DFT results

[r2SCAN+rVV10] ordered CdTe0.25Se0.75 in P-43m, no. 215: √⟨u²⟩ per Cartesian component for Cd at 298 K = 0.150 Å, √⟨u²⟩ per Cartesian component for Te at 298 K = 0.130 Å, √⟨u²⟩ per Cartesian component for Se at 298 K = 0.129 Å
[r2SCAN] AgAlS2 in Pna21: √⟨u²⟩ per Cartesian component for Ag at 298 K = 0.164 Å, √⟨u²⟩ per Cartesian component for Al at 298 K = 0.101 Å, √⟨u²⟩ per Cartesian component for S at 298 K = 0.111 Å
[r2SCAN+rVV10] Au1 Ca1 Sb1 Sr1 in F-43m, no. 216: √⟨u²⟩ per Cartesian component for Sr at 298 K = 0.113 Å, √⟨u²⟩ per Cartesian component for Ca at 298 K = 0.119 Å, √⟨u²⟩ per Cartesian component for Au at 298 K = 0.183 Å, √⟨u²⟩ per Cartesian component for Sb at 298 K = 0.108 Å
[r2SCAN] Sr3Au2 in R-3: √⟨u²⟩ per Cartesian component for Sr at 298 K = 0.134 Å, √⟨u²⟩ per Cartesian component for Au at 298 K = 0.148 Å
[r2SCAN+U] Co1 In1 La2 O6 in P21/c, no. 14: √⟨u²⟩ per Cartesian component for La at 298 K = 0.072 Å, √⟨u²⟩ per Cartesian component for Co at 298 K = 0.054 Å, √⟨u²⟩ per Cartesian component for In at 298 K = 0.060 Å, √⟨u²⟩ per Cartesian component for O at 298 K = 0.083 Å
[r2SCAN] Al1 P3 Si1 in Pnma, no. 62: √⟨u²⟩ per Cartesian component for Al at 298 K = 0.086 Å, √⟨u²⟩ per Cartesian component for Si at 298 K = 0.074 Å, √⟨u²⟩ per Cartesian component for P at 298 K = 0.072 Å
[r2SCAN] Li3 Nb1 O4 in P2/c, no. 13: √⟨u²⟩ per Cartesian component for Li at 298 K = 0.125 Å, √⟨u²⟩ per Cartesian component for Nb at 298 K = 0.068 Å, √⟨u²⟩ per Cartesian component for O at 298 K = 0.080 Å
[r2SCAN+rVV10] K4 Sb1 Se8 Y3 in R-3m, no. 166: √⟨u²⟩ per Cartesian component for K at 298 K = 0.127 Å, √⟨u²⟩ per Cartesian component for Y at 298 K = 0.095 Å, √⟨u²⟩ per Cartesian component for Sb at 298 K = 0.103 Å, √⟨u²⟩ per Cartesian component for Se at 298 K = 0.099 Å
[r2SCAN] Ge2 W1 in Pnma, no. 62: √⟨u²⟩ per Cartesian component for W at 298 K = 0.048 Å, √⟨u²⟩ per Cartesian component for Ge at 298 K = 0.060 Å
[r2SCAN] Al4 Ba1 S7 in Pmn21, no. 31: √⟨u²⟩ per Cartesian component for Ba at 298 K = 0.164 Å, √⟨u²⟩ per Cartesian component for Al at 298 K = 0.100 Å, √⟨u²⟩ per Cartesian component for S at 298 K = 0.109 Å
[r2SCAN+rVV10] Pb7SnTe8 in Fm-3m: √⟨u²⟩ per Cartesian component for Pb at 298 K = 0.136 Å, √⟨u²⟩ per Cartesian component for Sn at 298 K = 0.151 Å, √⟨u²⟩ per Cartesian component for Te at 298 K = 0.108 Å
[r2SCAN] Al1 Au1 in Pnma, no. 62: √⟨u²⟩ per Cartesian component for Au at 298 K = 0.096 Å, √⟨u²⟩ per Cartesian component for Al at 298 K = 0.098 Å
[r2SCAN] Au1 Sb2 in Pa-3, no. 205: √⟨u²⟩ per Cartesian component for Au at 298 K = 0.097 Å, √⟨u²⟩ per Cartesian component for Sb at 298 K = 0.100 Å
[r2SCAN] aragonite-type PrBO3: √⟨u²⟩ per Cartesian component for Pr at 298 K = 0.069 Å, √⟨u²⟩ per Cartesian component for B at 298 K = 0.073 Å, √⟨u²⟩ per Cartesian component for O at 298 K = 0.087 Å
[r2SCAN] Al3 Cs2 F12 Li1 in R-3m, no. 166: √⟨u²⟩ per Cartesian component for Cs at 298 K = 0.146 Å, √⟨u²⟩ per Cartesian component for Li at 298 K = 0.129 Å, √⟨u²⟩ per Cartesian component for Al at 298 K = 0.079 Å, √⟨u²⟩ per Cartesian component for F at 298 K = 0.114 Å
[r2SCAN+rVV10] Na2HPO3·5H2O in Pmn21, no. 31: √⟨u²⟩ per Cartesian component for Na at 298 K = 0.151 Å, √⟨u²⟩ per Cartesian component for H at 298 K = 0.188 Å, √⟨u²⟩ per Cartesian component for P at 298 K = 0.116 Å, √⟨u²⟩ per Cartesian component for O at 298 K = 0.149 Å
[r2SCAN] 1H-CaAlSi: √⟨u²⟩ per Cartesian component for Ca at 298 K = 0.100 Å, √⟨u²⟩ per Cartesian component for Al at 298 K = 0.127 Å, √⟨u²⟩ per Cartesian component for Si at 298 K = 0.100 Å
[r2SCAN] N5 Y6 in C2/m, no. 12: √⟨u²⟩ per Cartesian component for Y at 298 K = 0.060 Å, √⟨u²⟩ per Cartesian component for N at 298 K = 0.072 Å
[r2SCAN] Dy2W3O12 in C2/c: √⟨u²⟩ per Cartesian component for Dy at 298 K = 0.071 Å, √⟨u²⟩ per Cartesian component for W at 298 K = 0.076 Å, √⟨u²⟩ per Cartesian component for O at 298 K = 0.098 Å
[r2SCAN] C6 Cr23 in Fm-3m, no. 225: √⟨u²⟩ per Cartesian component for Cr at 298 K = 0.060 Å, √⟨u²⟩ per Cartesian component for C at 298 K = 0.068 Å
[r2SCAN] Ba4 N4 Zr1 in P-1, no. 2: √⟨u²⟩ per Cartesian component for Ba at 298 K = 0.112 Å, √⟨u²⟩ per Cartesian component for Zr at 298 K = 0.086 Å, √⟨u²⟩ per Cartesian component for N at 298 K = 0.131 Å
[r2SCAN] fergusonite TbTaO4: √⟨u²⟩ per Cartesian component for Tb at 298 K = 0.062 Å, √⟨u²⟩ per Cartesian component for Ta at 298 K = 0.057 Å, √⟨u²⟩ per Cartesian component for O at 298 K = 0.077 Å
[r2SCAN] Bi1 Cr1 Ga1 O6 in P42nm, no. 102: √⟨u²⟩ per Cartesian component for Bi at 298 K = 0.059 Å, √⟨u²⟩ per Cartesian component for Ga at 298 K = 0.065 Å, √⟨u²⟩ per Cartesian component for Cr at 298 K = 0.059 Å, √⟨u²⟩ per Cartesian component for O at 298 K = 0.076 Å
[r2SCAN] Ag6 O4 Sr1 in Pnna, no. 52: √⟨u²⟩ per Cartesian component for Ag at 298 K = 0.138 Å, √⟨u²⟩ per Cartesian component for Sr at 298 K = 0.106 Å, √⟨u²⟩ per Cartesian component for O at 298 K = 0.129 Å